DFT results

Task: estimate the PET-OMAD-S (machine-learned potential) result for Ta6WMo in I4/mmm.
Answer: softest optical mode frequency at q = 0 (negative if unstable) 76.99 cm^-1

Task: estimate the PET-OMAD-S (machine-learned potential) result for tetragonal CaRuN in P42/mmc.
Answer: softest optical mode frequency at q = 0 (negative if unstable) 33.96 cm^-1

Q: What does r2SCAN give for K2YO6I in Fm-3m?
A: The softest optical mode frequency at q = 0 (negative if unstable) is 107.0 cm^-1, the direction-averaged optical dielectric constant is 3.416, the n_avg (long-wavelength limit, mean over directions) is 1.848 and the optical anisotropy Δn (n_e − n_o) is 0.000.

Task: estimate the LDA result for NiCuTe in F-43m.
Answer: softest optical mode frequency at q = 0 (negative if unstable) 126.8 cm^-1

Q: What does PBEsol give for D022 VAl3 in I4/mmm (+4.5% shear strain between [100] and [001])?
A: The softest optical mode frequency at q = 0 (negative if unstable) is 218.2 cm^-1.

Q: What does PBEsol give for rhombohedral RbLi2SbBr6 in R-3 (biaxial ε_∥ = -0.8%, (0001) plane)?
A: The softest optical mode frequency at q = 0 (negative if unstable) is 39.58 cm^-1.

Task: estimate the r2SCAN result for rhombohedral LiIrSe2 in R-3m (remark: doubtful: two programs disagree under PBEsol).
Answer: softest optical mode frequency at q = 0 (negative if unstable) 88.11 cm^-1

Task: estimate the HSE06 result for cubic TiV3CN3 in Pm-3m.
Answer: softest optical mode frequency at q = 0 (negative if unstable) 189.6 cm^-1

Q: What does r2SCAN give for monoclinic Fe2As2O7 in C2/m (at the lattice parameters of Fe2P2O7)?
A: The softest optical mode frequency at q = 0 (negative if unstable) is -199.9 cm^-1.

Q: What does PBEsol give for tetragonal BaLa2Ag in P4mm?
A: The softest optical mode frequency at q = 0 (negative if unstable) is 49.00 cm^-1.

Q: What does PBEsol give for hexagonal MgV4InN2 in P-6m2?
A: The softest optical mode frequency at q = 0 (negative if unstable) is 81.39 cm^-1, the ab-plane electron-phonon resistivity at 300 K is 27.51 μΩ-cm, the phonon resistivity ρ_ph parallel to c at T = 300 K is 48.35 μΩ-cm, the total EPC strength λ is 0.387 and the electronic mean free path at T = 300 K is 3.853 nm.

Q: What does HSE06 give for tetragonal CuScCl4 in I-4?
A: The softest optical mode frequency at q = 0 (negative if unstable) is 47.75 cm^-1.